When Li2Sr2Si5O13 (P-1) is calculated with r2SCAN, the net magnetization is 0.0 μB per atom.

We ran PBEsol on Co5Ir (P4/mmm) and found that its net magnetization is 1.3 μB per atom.

When hexagonal Ba2Mn2Bi2O (P6_3/mmc, No. 194) is calculated with r²SCAN+rVV10, the net magnetization is 0.0 μB per atom.

We ran r2SCAN on Ti5Co8Rh2In5 (R-3m) and found that its net magnetization is 0.3 μB per atom.